Compound; Space group; System; Functional; Result
ScHfRe3Al; R3m; -; r2SCAN; magnetization M 0.00 μB/atom
Y5AgSe8; F-43m; at T = 300 K; r2SCAN+rVV10; "third- to second-order force ratio F_3/F_2 in percent at classical thermal displacements 21; 100 × τ_4ph⁻¹/τ_total⁻¹ for heat-carrying modes 11; coherences' conductivity κ_C as a percentage of total lattice thermal conductivity 11"
Sr2CaAg3; P-3m1; -; r2SCAN; "imaginary part of the interband dielectric function at 3 eV 5.4; imaginary part of the interband dielectric function at 5 eV 3.2"
RbVO2(SeO4)·3H2O; P2_1; -; r2SCAN; "NN H–O separation 0.97 angstrom; NN V–O separation 1.61 angstrom; NN Se–O separation 1.62 angstrom; NN Rb–O separation 2.89 angstrom"